Simulation summary

Within GGA-PBEsol, K2OsBr6 in C2/m is found to have a unit cell volume (Z = 2) of 531.9 Å³.

Within r²SCAN, La7Au3 in #186 is found to have a unit cell volume of 649.8 Å³, a number of atoms in the cell of 20 and a volume per atom of 32.49 Å³.